Computed values

Task: estimate the DFT (PBEsol) result for Sc2SnN [P63/mmc, No. 194].
Answer: ρ(300 K) for 8 nm × 8 nm wire 21.9 micro-ohm cm

Task: estimate the DFT (PBEsol) result for V2AlC MAX phase [P63/mmc, No. 194].
Answer: ρ(300 K) for 8 nm × 8 nm wire 21.0 micro-ohm cm